r2SCAN with HSE06 band edges predicts that F on S's site in CdZn3S4 (P-43m) (in the growth that favours it most) (remark: further charges may be stable) has a formation energy with Fermi level at valence band top (charge +1) of -0.69 eV and a formation energy with Fermi level at valence band top (charge -1) of 3.92 eV. r2SCAN+rVV10 with HSE06 band edges gives the calcium self-interstitial in CaBa$_{2}$Te$_{3}$ (P$\bar{3}$m1) (in the growth environment that most promotes this defect) a formation energy with Fermi level at valence band top (charge +2) of -1.91 eV. SevenNet-l3i5+D3(BJ) (machine-learned potential) predicts that BiSF (P3m1) has a lowest optical phonon at the zone centre (negative if imaginary) of 116.0 cm⁻¹. HSE06 predicts that Ga$_{3}$BP$_{3}$Sb (Amm2) has a lowest optical phonon at the zone centre (negative if imaginary) of 81.97 cm⁻¹. MACE-MPA-0 (machine-learned potential) predicts that Ga$_{4}$InAlCu$_{2}$La$_{2}$ (Pmm2) (+1.5% biaxial strain parallel to (100)) has a volume of 20.7 Å³/atom. PET-OMAD-S (machine-learned potential) predicts that NbSeTe (R3m) (remark: doubtful: it includes the strain energy of another functional's geometry) has a formation energy of -0.67 eV/atom. r²SCAN gives YHfN2 (R-3m) a shear modulus of 164 GPa, a Young's modulus of 396 GPa, a Poisson ratio of 0.20, a density of 9.52 g/cm³, a hydrostatic bulk modulus of 223 GPa and a universal anisotropy index of 0.05. rMS-RPBEl predicts that CuGe (P2$_{1}$3) (remark: doubtful: it includes the strain energy of another functional's geometry) has a formation energy of 0.16 eV/atom. r²SCAN gives perovskite NiLiH$_{3}$ an interband ε2 (0.5 eV) of 5.5, an interband ε2 (0.75 eV) of 6.0, an interband ε2 (1 eV) of 6.7, an interband ε2 (1.25 eV) of 8.1, an interband ε2 (1.5 eV) of 11 and an interband ε2 (2 eV) of 13. HSE06 gives SnSiC (P$\bar{3}$m1) (uniaxial [1$\bar{1}$00] strain of -1.5%) a lowest optical phonon at the zone centre (negative if imaginary) of 81.49 cm⁻¹. r2SCAN+rVV10 gives Sn$_{3}$La$_{8}$Sb$_{3}$ (C2) a volume of 33.0 Å³/atom. r2SCAN+rVV10 gives SnK$_{2}$Se$_{3}$ (P$\bar{1}$) an electrons per atom (filled shells, K 3p) of 6.0, a band centre from the valence band top (filled shells, K 3p) of -12.98 eV, an electrons per atom (filled shells, Sn 5s) of 1.2, a band centre from the valence band top (filled shells, Sn 5s) of -7.49 eV, an electrons per atom (filled shells, Sn 5p) of 2.1 and an electrons per atom (filled shells, Se 4p) of 4.8. r²SCAN predicts that Pu$_{2}$CaSr$_{3}$N$_{6}$ (C2/m) has an effective density of valence states at 300 K of 1.5e+19 per cm³, a distance to the next valence band of its spin of 0.33 eV and a distance to the valence top of the other spin of 0.49 eV. r²SCAN predicts that Hf3NbZn12 (P4/mmm) has a colour CIELAB (L*) of 72, a colour CIELAB (a*) of 5, a colour CIELAB (b*) of 2 and a colour CIELAB (C*) of 5. r2SCAN shifted to the HSE06 gap gives PuAc$_{2}$Ba$_{3}$N$_{6}$ (C2/m) a refractive index at 589 nm (at 31° from c) of 2.76, a refractive index at 589 nm (along b) of 3.18 and a refractive index at 589 nm (at 50° from a) of 3.31. r²SCAN gives Co$_{2}$VTaSi$_{2}$ (Pmn2$_{1}$) a bulk modulus of 220 GPa. r²SCAN predicts that Al$_{3}$YO$_{6}$ (C2/c) has a rms displacement at 298 K (Y, a) of 0.066 Å, a rms displacement at 298 K (Y, b) of 0.058 Å, a rms displacement at 298 K (Y, c) of 0.060 Å, a rms displacement at 298 K (Al, a) of 0.059 Å, a rms displacement at 298 K (Al, b) of 0.061 Å and a rms displacement at 298 K (Al, c) of 0.061 Å. GGA-PBEsol gives AuNa$_{5}$O$_{2}$Te (P4/mmm) (remark: doubtful: two programs disagree under PBEsol) a Poisson's ratio (Hill average) of 0.312, a transverse speed of sound in a polycrystal of 1.893 km/s and an elastic Debye temperature of 227.3 K. HSE06 gives Hg on Cu's site in Cu2HgO4 (I41/a) a transition level above valence band (+1/0) of 0.88 eV and a transition level below conduction band (+1/0) of 0.72 eV. r2SCAN with HSE06 band edges gives antisite yttrium on the ruthenium sublattice in RuYNaH$_{6}$ (F$\bar{4}$3m) (in the growth environment that most promotes this defect) (remark: further charges may be stable) a formation energy with Fermi level at valence band top (charge +1) of 2.93 eV and a formation energy with Fermi level at valence band top (charge 0) of 6.16 eV. r2SCAN+rVV10 predicts that C$_{18}$H$_{15}$Cl$_{3}$O$_{2}$ (P$\bar{1}$) has a formation energy of -0.16 eV/atom. r²SCAN gives Cr2As (P4/nmm) a rms displacement at 298 K (Cr, c) of 0.080 Å, a rms displacement at 298 K (Cr, perpendicular to c) of 0.094 Å, a rms displacement at 298 K (As, c) of 0.077 Å and a rms displacement at 298 K (As, perpendicular to c) of 0.082 Å. r²SCAN predicts that a (10$\bar{1}$1)-oriented Sr$_{2}$CaP$_{2}$O$_{8}$ surface (R$\bar{3}$m) (terminated by a half-occupied layer of Ca, with Sr beneath) has an outer atoms move out from slab middle (Ca) of -0.69 Å. HSE06 with r2SCAN's spin-orbit shift predicts that 1L-PtTeSe/1L-PtTe$_{2}$ (remark: unreliable, as it has next to no gap) has a theoretical lower sheet's gap of 0.646 eV and a theoretical upper sheet's gap of 1.13 eV.